Simulation summary

r2SCAN+D3(BJ)-ATM gives ZnSc<sub>2</sub>SeS<sub>3</sub> (space group #8) (remark: doubtful: it includes the strain energy of another functional's geometry) an E<sub>f</sub> of -1.6 eV per atom.